Computed values

We ran PBEsol on orthorhombic ZrNbVMn (Pmma) ((2,2) superlattice) and found that its D(E) averaged from about 0.4 eV below to about 0.4 eV above EF is 1.000 states/eV per atom.
We ran HSE12 on V_Ca[0] (next to 6 Ge) in hexagonal CaInGe (P63/mmc) (supercell size: 36 atoms) and found that its D(E) averaged from about 0.4 eV below to about 0.4 eV above EF is 0.117 states/eV per atom.
We ran HISS on orthorhombic LaPtSi3 (Fmm2) and found that its D(E) averaged from about 0.4 eV below to about 0.4 eV above EF is 0.212 states/eV per atom.
When orthorhombic La2IrGe3 (Fmmm) is calculated with PBEsol, the D(E) averaged from about 0.4 eV below to about 0.4 eV above EF is 0.475 states/eV per atom.
When B2 NiMn is calculated with LDA, the D(E) averaged from about 0.4 eV below to about 0.4 eV above EF is 1.075 states/eV per atom, the degree of spin polarisation around EF is -16.11 % and the largest on-site spin moment is 3.175 μ_B.
We ran HSEsol on a neutral C interstitial in ZrCo3Si2 (P6/mmm) (36-atom cell) and found that its D(E) averaged from about 0.4 eV below to about 0.4 eV above EF is 0.297 states/eV per atom.
We ran WC on rhombohedral Ba2CaBiO6 (R-3) and found that its D(E) averaged from about 0.4 eV below to about 0.4 eV above EF is 0.844 states/eV per atom.
We ran optB88-vdW on V_W[0] (next to 8 Ti and 6 W) in orthorhombic TiW (Pmmn) (supercell size: 32 atoms) and found that its D(E) averaged from about 0.4 eV below to about 0.4 eV above EF is 1.368 states/eV per atom.
We ran r2SCAN on tetragonal AuAgSn4 (P4/mmm) and found that its D(E) averaged from about 0.4 eV below to about 0.4 eV above EF is 0.446 states/eV per atom.
We ran r²SCAN+SOC on trigonal Pd9InSb2 (P-3m1) ([0001]–[1-100] shear strain: +2.25%) and found that its D(E) averaged from about 0.4 eV below to about 0.4 eV above EF is 0.359 states/eV per atom, its strain energy is 1.214 meV per atom and its τ is 1.079 GPa.
We ran AM05+U on monoclinic Ti2SO2 (C2) (remark: doubtful: the cells may be in different spin or electronic states, so their differences needn't come from the stated change) and found that its D(E) averaged from about 0.4 eV below to about 0.4 eV above EF is 0.440 states/eV per atom.
When monoclinic LuWO4 (P2/c) ((010) in-plane biaxial strain of +2.4%, no out-of-plane cell relaxation) is calculated with r2SCAN, the D(E) averaged from about 0.4 eV below to about 0.4 eV above EF is 0.409 states/eV per atom, the strain energy is 17.11 meV per atom and the average in-plane stress (tensile positive) is 9.085 GPa.